formula & symmetry & system & functional & surface formation energy [J m-2] \\
\hline
AlHf4N3 & P63/mmc & (10-11) surface & r2SCAN & 2.13 \\
CsSrAsSe4 & Pnma & (110) surface & r2SCAN+rVV10 & 0.28 \\
FePd7 & Fm-3m & (110) surface, ending in half a plane of Pd over FePd3 & r2SCAN & 1.79 \\
BiIrSe(100) slab & #14 & film 12.7 angstroms in thickness & PBEsol & 0.82 \\